DFT results

dysprosium digermanate (space group P21/c) was studied in r²SCAN (remark: 4f moments left out), where its magnetic moment equals 0.00 μB per atom.